{"formula": "MgRu5Si2Zr2", "sg": "P4/mbm", "xc": "DFT (r2SCAN)", "plasma frequency ωp [eV]": 2.86, "vF,rms [×10⁵ m/s]": 3.22, "ρ0λ product [×10⁻¹⁶ Ω m²]": 22.0, "lowest free-carrier plasma energy [eV]": 2.13, "Drude plasma energy (maximum over directions) [eV]": 3.92, "resistivity–mean free path product along the best axis [×10⁻¹⁶ Ω m²]": 13.3}
{"formula": "tetragonal BiOBr", "sg": "P4/nmm", "case": "temperature: 300, mass of: Br, mass: 126.9", "xc": "Boltzmann equation in r2SCAN+rVV10, with Br's mass set to 126.9", "wave-like tunneling fraction of the lattice thermal conductivity at 300 K from the Boltzmann transport equation in r2SCAN with the mass of one element altered [%]": 3.29, "four-phonon contribution to the total scattering rate of heat-carrying phonons at 300 K with one element's mass modified (BTE, r2SCAN) [%]": 14.6, "mean free path Λ50 at which the normalized cumulative κ_lat reaches 0.5 (r²SCAN BTE, one element's mass modified, T = 300 K) [nm]": 29.1, "a-axis lattice thermal conductivity κ_lat at 300 K with mass substitution on one element (r2SCAN, phonon BTE) [W m-1 K-1]": 5.46, "b-direction κph at 300 K from the Peierls–Boltzmann equation at the r²SCAN level, with one element assigned a different atomic mass [W m-1 K-1]": 5.46, "lattice thermal conductivity along the c axis at 300 K (BTE, r2SCAN, one element's mass modified) [W m-1 K-1]": 0.86}